| Compound | Space group | Method | States at the Fermi level [per eV per atom] |
|---|---|---|---|
| CrNi3Rh4 | Pmma | r²SCAN | 1.18 |
| triclinic La2Ge3 | P-1, triclinic | r²SCAN | 0.43 |
| orthorhombic Al19Ni5Y3 | Cmcm, orthorhombic | r²SCAN | 0.26 |
| orthorhombic Al3PdRu2 | Cmmm, orthorhombic | r²SCAN | 0.19 |
| trigonal Ga2Au2ScY | P-3m1, trigonal | r²SCAN | 0.33 |
| tetragonal Y2PSe | I4_1/amd, tetragonal | r²SCAN | 0.32 |
| Mn2PdTe4 | Fd-3m | r2SCAN+rVV10 | 0.40 |
| Fe3Ni2Ir | Cmmm | r²SCAN | 0.75 |